Simulation summary

skutterudite CeFe₄P₁₂ | DFT-r2SCAN | conventional cell volume: 467.5 Å³ | number of atoms in the cell: 34
Y₆Pt₂Sn (Immm) | DFT-r2SCAN | volume of the conventional unit cell: 972.4 Å³ | number of formula units Z: 4 | volume per atom: 27.01 Å³
Hf2ZrTiO8 (Pmm2) | DFT-PBEsol | volume of the unit cell: 127.8 Å³ | number of formula units Z: 1 | volume per atom: 10.65 Å³
TiAg5Hg (P21/m) | DFT-r2SCAN | conventional cell volume (Z = 2): 249.1 Å³
MgBe₂As₂ (P3̄m1) | DFT-r2SCAN | unit cell volume (5 atoms): 79.45 Å³ | volume per atom: 15.89 Å³
GaInP₂ (P3m1) | PET-OMAD-S (machine-learned potential) | unit cell volume: 91.00 Å³ | number of formula units Z: 1
Ga₄TeSe₂S (P3m1) | MACE-MPA-0+D3(BJ) (machine-learned potential) | cell volume: 201.2 Å³ | number of formula units Z: 1
La3RuSb (Pm-3m) | MACE-MPA-0 (machine-learned potential) | unit-cell volume: 159.6 Å³ | number of formula units Z: 1 | volume per atom: 31.92 Å³
ScCoIr₂B₂ (Cccm) | DFT-HSE06 | cell volume (Z = 4): 285.9 Å³
PbSnPAs (R3m) | DFT (LDA) | unit cell volume (hexagonal axes): 371.7 Å³ | number of formula units Z: 3
TiNb3S6Se2 (R-3m) | PET-OMAD-S (machine-learned potential) | cell volume V (hexagonal axes): 687.3 Å³ | number of atoms in the cell: 36 | volume per atom: 19.09 Å³
Rb2WO4 (C2/m) | r²SCAN+rVV10 | unit-cell volume: 556.9 Å³ | number of formula units Z: 4